C14H12ClNO3S [P-1] | r2SCAN with spin–orbit coupling | spin-orbit-induced spin splitting in the valence band: 0.00 meV | coefficient α of the SOC-induced valence-band spin splitting: 0.00 eV Å | spin splitting Δ_CB: 0.00 meV | spin-splitting parameter α of the conduction band: 0.00 eV Å
Sr2Pa2O5Se2 [I4/mmm] | r2SCAN with spin–orbit coupling | spin-orbit-induced spin splitting in the valence band: 0.00 meV | coefficient α of the SOC-induced valence-band spin splitting: 0.00 eV Å | spin splitting Δ_CB: 0.00 meV | spin-splitting parameter α of the conduction band: 0.00 eV Å
Mg2TaNi3Sb3 [Cc, no. 9] | r2SCAN with spin–orbit coupling | spin-orbit-induced spin splitting in the valence band: 32 meV | coefficient α of the SOC-induced valence-band spin splitting: 0.45 eV Å | spin splitting Δ_CB: 11 meV
PbHg3F8 [Pm-3m] | r2SCAN with spin–orbit coupling | spin-orbit-induced spin splitting in the valence band: 0.00 meV | coefficient α of the SOC-induced valence-band spin splitting: 0.00 eV Å | spin splitting Δ_CB: 0.00 meV | spin-splitting parameter α of the conduction band: 0.00 eV Å
C3H9ClN2O2 [P21] | r2SCAN with spin–orbit coupling | spin-orbit-induced spin splitting in the valence band: 0.00 meV | spin splitting Δ_CB: 1 meV
SrS [Pm-3m] | r2SCAN with spin–orbit coupling | spin-orbit-induced spin splitting in the valence band: 0.00 meV | coefficient α of the SOC-induced valence-band spin splitting: 0.00 eV Å | spin splitting Δ_CB: 0.00 meV | spin-splitting parameter α of the conduction band: 0.00 eV Å
SrZn(CN2)2 [Cmcm, no. 63] | r2SCAN with spin–orbit coupling | spin-orbit-induced spin splitting in the valence band: 0.00 meV | coefficient α of the SOC-induced valence-band spin splitting: 0.00 eV Å | spin splitting Δ_CB: 0.00 meV | spin-splitting parameter α of the conduction band: 0.00 eV Å
Cs2SrPuO6 [Fm-3m] | r2SCAN with spin–orbit coupling | spin-orbit-induced spin splitting in the valence band: 0.00 meV | coefficient α of the SOC-induced valence-band spin splitting: 0.00 eV Å | spin splitting Δ_CB: 0.00 meV | spin-splitting parameter α of the conduction band: 0.00 eV Å
Ta3SeBr7 [P3m1, no. 156] | r2SCAN with spin–orbit coupling | spin-orbit-induced spin splitting in the valence band: 19 meV | coefficient α of the SOC-induced valence-band spin splitting: 0.09 eV Å | spin splitting Δ_CB: 19 meV | spin-splitting parameter α of the conduction band: 0.12 eV Å
CuGeSbO5 [C2/c, no. 15] | r2SCAN with spin–orbit coupling | spin-orbit-induced spin splitting in the valence band: 0.00 meV | coefficient α of the SOC-induced valence-band spin splitting: 0.00 eV Å | spin splitting Δ_CB: 0.00 meV | spin-splitting parameter α of the conduction band: 0.00 eV Å
AgRhSe2 [R-3m, no. 166] | r2SCAN with spin–orbit coupling | spin-orbit-induced spin splitting in the valence band: 0.00 meV | coefficient α of the SOC-induced valence-band spin splitting: 0.00 eV Å | spin splitting Δ_CB: 0.00 meV | spin-splitting parameter α of the conduction band: 0.00 eV Å
C6HF3N4 [P212121] | r2SCAN with spin–orbit coupling | spin-orbit-induced spin splitting in the valence band: 0.00 meV | spin splitting Δ_CB: 0.00 meV